Calculated properties

When In4GaAs5 (Imm2) is calculated with PBEsol, the lowest q = 0 optical phonon frequency ν_opt (minus sign if imaginary) is 44.47 cm^-1, the average lattice thermal conductivity at 300 K is 13.42 W/m-K and the average κL at 300 K (isotopically pure) is 13.45 W/m-K.
When Ga2Si2O7 (P2_1/c) is calculated with r2SCAN, the κph,a (300 K, r2SCAN BTE) is 10.71 W/m-K, the BTE-calculated b-direction phonon thermal conductivity κph at 300 K in r2SCAN is 10.51 W/m-K, the c-axis phonon thermal conductivity κph at T = 300 K (Boltzmann transport equation, r²SCAN meta-GGA) is 9.06 W/m-K, the phonon mean free path at 50% cumulative lattice thermal conductivity at 300 K (BTE, r2SCAN) is 76.5 nm, the r2SCAN-BTE orientationally averaged lattice thermal conductivity at 300 K in the isotopically pure limit is 10.31 W/m-K and the fractional four-phonon contribution to the inverse lifetime of heat-carrying phonons at 300 K from Boltzmann transport theory at the r2SCAN level is 6.0 %.